DFT results

When PbSe₂Sr in R-3m is calculated with r²SCANh, the net magnetization is 0.00 μ_B/atom.
We ran r2SCAN meta-GGA on InGaTe2 in R3m and found that its cell volume per atom is 34.5 Å³/atom.
When KNbO₂ in P6₃/mmc is calculated with r2SCAN meta-GGA, the formation energy from the elements is -2.33 eV/atom.
We ran PET-MAD-S 1.6+D3(BJ) (machine-learned potential) on a nanosheet of HgPbTe₂ in P3m1 (2 layers) and found that its energy of cleavage is 0.24 J/m^2.
When Na₂O₆RuSb in R-3 is calculated with r2SCAN meta-GGA, the formation energy from the elements is -1.61 eV/atom.
As measured, Y(OH)3 (P63/m) has a density of 3.9 g/cm³. When yttrium hydroxide in R3c is calculated with DFT (PBE), the density ρ is 2.89 g/cm3, the formation energy ΔEcp relative to the most competing phases is 52 meV atom⁻¹ and the cohesion energy is 4.82 eV/atom.
When B₄CdHf₃ in R-3m is calculated with r2SCAN meta-GGA, the formation energy from the elements is -0.81 eV/atom.
When rock-salt tantalum carbide (at 7.5 GPa) is calculated with TPSS, the calculated Eg is 0.00 eV.